monoclinic InBr3 [C2/m], 2D sheet, 1L nanosheet / PBEsol+D3 / cleavage energy E_cl: 0.24 J m-2
1T-CoSe2, 2D sheet, 2L / r2SCAN+rVV10 / cleavage energy E_cl: 0.69 J m-2